First-principles data

Q: What does DFT (r2SCAN) give for Nb4W3 [Cm, #8]?
A: The mean Bader basin volume (Nb) is 15.6 Å³ and the mean Bader basin volume (W) is 18.8 Å³.

Task: estimate the DFT (r2SCAN) result for CeHf7O16 [P-1, #2].
Answer: volume 11.9 Å³ per atom